In2AlSb3 [P3m1] by GGA-PBE => cell volume V (12 atoms) 412.0 Å³